formula & symmetry & functional & result \\
\hline
arsenic(III) sulfide & Pnma, No. 62 & vdW-DF2 & cell volume 506.7 Å³; number of atoms in the cell 20 \\
HfZn4Zr & Immm, No. 71 & r2SCAN & cell volume 201.1 Å³; number of formula units Z 2 \\
AlB2-type CrB2 & P6/mmm & PBEsol & cell volume (3 atoms) 22.23 Å³ \\
zirconium nitride chloride & P213, No. 198 & r2SCAN+rVV10 & cell volume (Z = 4) 191.9 Å³ \\